Simulation summary

formula	symmetry	theory	daylight through a 10 nm film [%]	width of hyperbolic range [eV]	mean interband ε2 from 800 to 2500 nm
LiCaHg	Cmcm, #63	r2SCAN	40	0.00	45